Computed values

CuAsO4 in I41md by optB88-vdW -> volume of the unit cell (Z = 4) 245.9 Å³
SrIn₂O₄ (strontium indate) in P2₁/m by MACE-MPA-0 (machine-learned potential) -> conventional cell volume (Z = 2) 212.9 Å³